Computed values

thortveitite-type indium pyrosilicate by derived from r2SCAN and from AFQMC on cohesion (with the RPA's size correction) -> cohesive energy density (CED) by auxiliary-field QMC 0.4693 eV/Å³